Simulation summary

Compound, Symmetry, Theory, Result
NaSrInF6, P312, PET-MAD-S 1.6 (machine-learned potential), elastic modulus C44 35.50 GPa; polycrystalline Poisson's ratio ν (Hill average) 0.331; aggregate compressional wave velocity VP 4.494 km/s; polycrystalline shear wave velocity 2.258 km/s; Debye temperature (elastic) 299.7 K
VPd9Au2, "P4/mmm, tetragonal", DFT-r2SCAN, magnetization M 0.00 μ_B/atom
HgGe2O5, "C2/c, monoclinic", DFT-r2SCAN, formation enthalpy -1.43 eV atom⁻¹
MgTi2Ir2CuAl2, "P-4m2, tetragonal", DFT-r2SCAN, formation enthalpy -0.71 eV atom⁻¹